Simulation summary

Compound & Symmetry & Functional & Result \\
\hline
Be$_{4}$CdTe$_{5}$ & #82 & r2SCAN & theoretical density 5.27 g/cm^3; decomposition energy (negative if stable) 26 meV per atom; cohesive energy per atom 3.22 eV/atom \\
Al$_{4}$BaRh & #51 & r2SCAN & average net Bader charge per Ba atom 1.14 e; average net Bader charge per Rh atom -4.43 e; average net Bader charge per Al atom 0.82 e \\